Calculated properties

When Cu4PdNiSn2 (space group Pmm2, orthorhombic) is calculated with r2SCAN meta-GGA, the conventional cell volume is 112.8 Å³ and the number of atoms in the cell is 8.
When PbTiO3 (space group Amm2) is calculated with DFT (PBEsol), the unit cell volume (10 atoms) is 123.7 Å³.
When ordered Ga0.5Al0.5As (space group Pmn2_1, orthorhombic) is calculated with PET-MAD-S 1.6 (machine-learned potential), the cell volume V is 183.0 Å³ and the number of atoms in the cell is 8.
We ran DFT (PBEsol) on SnSi3C4 (space group P3m1) and found that its cell volume is 93.36 Å³, its number of formula units Z is 1 and its volume per atom is 11.67 Å³.
We ran r2SCAN meta-GGA on Ba2Al2P2O (space group I4/mmm, tetragonal) and found that its cell volume is 337.9 Å³ and its number of atoms in the cell is 14.
We ran r2SCAN-L on TaV2C2 (space group Immm, orthorhombic) and found that its unit cell volume (Z = 2) is 114.4 Å³.
When ZnTiF6 (space group Fm-3m) is calculated with DFT (PBEsol), the unit cell volume (32 atoms) is 468.3 Å³.
We ran r2SCAN meta-GGA on Sr2AuSb (space group Fm-3m, cubic) and found that its cell volume V is 490.7 Å³ and its number of formula units Z is 4.